## C23H14O in P-1
r2SCAN+rVV10 results
mean Bader charge (C): 0.02 e
mean Bader charge (H): 0.06 e
mean Bader charge (O): -1.18 e

## Na4 Pb1 Se6 Si2 in C2, #5
r2SCAN+rVV10 results
shear modulus: 19 GPa
Young's modulus: 48 GPa

## Cl2 I4 Te1 Tl2 in C2/m, #12
r2SCAN+rVV10 results
mean electron effective mass: 0.42 electron masses

## Al1 Ga1 S4 Sr1 in P4/nbm, #125
DFT-r2SCAN results
bulk modulus: 39 GPa

## F2 La1 S2 Sb1 in Pmn21, #31, biaxially strained by +2.25% in the (001) plane, cell otherwise fixed
DD-r2SCANH results
calculated band gap: 2.90 eV

## CrB-type PrGa
DFT-r2SCAN results
shear modulus: 28.1 GPa
Young's modulus: 72.1 GPa
Poisson ratio: 0.28
density: 6.48 g/cm³
hydrostatic bulk modulus: 55.9 GPa
universal anisotropy index: 0.64

## Ru1 Sb1 Te1 in Pmn21, #31
DFT-r2SCAN results
shear modulus: 71.7 GPa
Young's modulus: 178 GPa
Poisson ratio: 0.24
density: 8.58 g/cm³
hydrostatic bulk modulus: 113 GPa
universal anisotropy index: 0.79
measured: Ru1 Sb1 Te1 (arsenopyrite type, P21/c): density = 8.87 g/cm³ (298 K, X-ray density)

## As1 Ca4 O1 P1 in I4mm, #107
DFT-HSE06 results
calculated band gap: 2.03 eV

## Cu2 Ga2 S1 Te3 in C2, #5, absolute temperature 300 K
r2SCAN+rVV10 results
frequency below which heat is carried (50%): 38 cm-1
frequency below which heat is carried (90%): 71 cm-1

## Ge1 Sc1 Te1 in P4/nmm, #129
DFT-r2SCAN results
calculated band gap with spin-orbit coupling: 0.00 eV

## Co1 Nb1 Ni4 in F-43m, #216
PET-OMat-S (machine-learned potential) results
longitudinal speed of sound in a polycrystal: 6.221 km/s
transverse speed of sound in a polycrystal: 3.375 km/s
elastic Debye temperature: 489.9 K

## fergusonite terbium tantalate, interstitial O, growth conditions giving the lowest defect formation energy
r2SCAN with HSE06 band edges results
formation energy with Fermi level at valence band top (charge +2): 1.07 eV
formation energy with Fermi level at valence band top (charge +1): 1.75 eV
formation energy with Fermi level at valence band top (charge 0): 2.63 eV
formation energy with Fermi level at valence band top (charge -2): 8.10 eV

## Ag1 Sb1 Se1 in Pnma, #62, (010) face, film thickness 4.3 Å
DFT-r2SCAN results
surface ionization energy: 5.14 eV

## Al1 Pt1 U1 in P-62m, #189, (10-10) face, outermost layer U, subsurface Pt
DFT-r2SCAN results
tensile surface stress averaged over directions: 1.5 N/m

## Cd1 Cu2 Pb1 S2 Te2 in Fmm2, #42, at 2 GPa
r2SCAN+rVV10 results
volume: 25.1 Å³ per atom

## BaSF in C2/m
DFT-r2SCAN results
electron Frohlich coupling: 5.17
electron polaron binding: 179 meV
hole Frohlich coupling: 9.25
mean longitudinal polar phonon: 32 meV